First-principles data

Crystal	Symmetry	Theory	Remark	Magnetic moment [μB/formula unit]
BaCaAu4	P6/mmm	r2SCAN meta-GGA	-	0.00
VSn3	I4/mmm	HSE06 hybrid DFT	another spin order may be lower	3.21
Sc6Ag5	Immm	r2SCAN meta-GGA	-	0.00
Mn4As2S	I-4m2	r2SCAN meta-GGA	-	0.00
FeIr4In3	P4/mmm	r²SCAN+SOC	another spin order may be lower	4.34
MoCrBi4	C2	DFT (PBEsol)	-	0.00
LiNiPaS3	P21/m	r2SCAN meta-GGA	-	0.00
La3CuO6	P2/m	r²SCAN+U+rVV10	-	0.00
CrCo2Pt	P4/mmm	r2SCAN meta-GGA	-	0.1
SrPbZnReO6	I-4	DFT (PBEsol)	another spin order may be lower	0.99
K2TlCu3F12	C2/m	r2SCAN meta-GGA	-	0.00
A15 Mo3Sn	Pm-3n	DFT (PBEsol)	-	0.00
MgAl2SiN4	I-42m	r2SCAN meta-GGA	-	0.00
GdY3Ga4O12	Pm	HSE06 hybrid DFT	another spin order may be lower	7.0
Cs2PtO2	Immm	r²SCAN+rVV10	-	0.00
Lu3MnFeSb3O14	R-3m	DFT (PBEsol)	not the ground state	8.97